B2NP (P-4m2)
functional: GFN1-xTB (tight binding)
volume of the unit cell: 70.11 Å³
number of formula units Z: 2

MgTi2O4 (Cmcm)
functional: DFT-PBEsol
volume of the conventional unit cell: 270.0 Å³
number of atoms in the cell: 28

Ti4IrAg (P4/mmm)
functional: PET-OMat-S (machine-learned potential)
volume of the unit cell (6 atoms): 99.30 Å³
volume per atom: 16.55 Å³

WTaGe2Si2 (Cm)
functional: DFT-r2SCAN
volume of the unit cell: 177.0 Å³
number of formula units Z: 2

In5AlN6 (P-4m2)
functional: DFT (LDA)
cell volume V: 172.8 Å³
number of atoms in the cell: 12
volume per atom: 14.40 Å³

Cs3PdH3 (P4/mmm)
functional: r2SCAN+rVV10
unit-cell volume: 192.8 Å³
number of formula units Z: 1

pyrochlore La2Hf2O7 (Fd-3m)
functional: PBE+D3
cell volume: 1250 Å³
number of formula units Z: 8
volume per atom: 14.21 Å³

TiMo3 (P4/mmm)
functional: DFT-r2SCAN
unit cell volume (4 atoms): 62.52 Å³

HfBr4 (P2/c)
functional: HSE06+D3
unit-cell volume: 344.1 Å³
number of formula units Z: 2

SrCuSeF (P4/nmm)
functional: DFT-PBEsol
unit cell volume: 141.3 Å³
number of formula units Z: 2

Rh3CuBe2 (P4/mmm)
functional: DFT-r2SCAN
volume of the conventional unit cell (Z = 1): 67.74 Å³

MgPdAuGa (F-43m)
functional: DFT-r2SCAN
conventional cell volume: 253.0 Å³
number of atoms in the cell: 16

Cd2Hg2Se3Te (P3m1)
functional: SevenNet-l3i5 (machine-learned potential)
cell volume V: 256.1 Å³
number of formula units Z: 1
volume per atom: 32.02 Å³

Sr2Pb3O8 (C2/m)
functional: DFT-r2SCAN
volume of the conventional unit cell (Z = 2): 429.1 Å³

TlSe-type InGaSe2 (I4/mcm)
functional: DFT-HSE06
volume of the conventional unit cell: 419.9 Å³
number of formula units Z: 4

Al4B2As5Sb (P3m1)
functional: DFT-PBEsol
cell volume V: 248.6 Å³
number of formula units Z: 1

LaRhNiGa2 (I-4m2)
functional: DFT-HSE06
volume of the conventional unit cell: 182.4 Å³
number of formula units Z: 2
volume per atom: 18.24 Å³

YNiZnSi2 (I-4m2)
functional: DFT-PBEsol
cell volume (10 atoms): 153.4 Å³

LaY2ScO6 (R3)
functional: DFT-PBE
conventional cell volume (hexagonal axes): 434.1 Å³
number of formula units Z: 3
volume per atom: 14.47 Å³

SnGeSb4Te8 (Cm)
functional: DFT (LDA)
unit cell volume: 855.8 Å³
number of formula units Z: 2

BaSr2Ag3O6 (C2/m)
functional: DFT-PBEsol
volume of the conventional unit cell (24 atoms): 362.8 Å³

TiAu9 (C2/m)
functional: MACE-MPA-0 (machine-learned potential)
unit cell volume (20 atoms): 356.7 Å³

W2Ir3B5 (Amm2)
functional: r2SCAN+rVV10
volume of the unit cell (Z = 2): 215.0 Å³

C4H7N3Te2 (P21/c)
functional: r2SCAN+D3(BJ)
remark: doubtful: the cells may differ in a second way, such as a distortion that only some of them made, so their differences needn't come from the stated change
cell volume V: 853.9 Å³
number of formula units Z: 4
volume per atom: 13.34 Å³

tetrachlorogermane (GeCl4) (P-43m)
functional: rev-vdW-DF2
unit-cell volume (Z = 1): 148.7 Å³
volume per atom: 29.73 Å³

Ra6Po5 (C2/m)
functional: r2SCAN+rVV10
conventional cell volume: 1172 Å³
number of atoms in the cell: 22

η-Hf3N2 (R-3m)
functional: DFT-r2SCAN
volume of the conventional unit cell (hexagonal axes, 15 atoms): 207.4 Å³

Ru2IrP2 (P-3m1)
functional: DFT-r2SCAN
unit cell volume (5 atoms): 69.15 Å³

Zr3PtS6Se2 (P3m1)
functional: MACE-MPA-0+D3(BJ) (machine-learned potential)
unit cell volume (Z = 1): 262.6 Å³

WSeBr (F-43m)
functional: HSE06+D3
unit-cell volume (48 atoms): 997.4 Å³
volume per atom: 20.78 Å³

TiCu2Ga (P63/mmc)
functional: DFT-r2SCAN
cell volume: 110.2 Å³
number of atoms in the cell: 8

La2AsSb (R-3m)
functional: PET-OMAD-S (machine-learned potential)
cell volume V (hexagonal axes, 12 atoms): 377.0 Å³